DFT results

Q: What does r2SCAN give for KNaReH9 (Pnma)?
A: The wavenumber shift per unit pressure of the highest-lying mode is 10.3 cm-1/GPa, the Gruneisen parameter of the highest phonon mode is 0.12, the minimum phonon Gruneisen parameter with a low-frequency cutoff of 50 cm-1 is 0.11 and the bulk modulus B is 23 GPa.

As measured, AgF (Pm-3m) has a bulk modulus of 110 GPa (8-coordinate, high-pressure phase).
Task: estimate the r2SCAN result for B2 silver(I) fluoride.
Answer: wavenumber shift per unit pressure of the highest-lying mode 7.1 cm-1/GPa, Gruneisen parameter of the highest phonon mode 4.40, minimum phonon Gruneisen parameter with a low-frequency cutoff of 50 cm-1 4.4 and bulk modulus B 94 GPa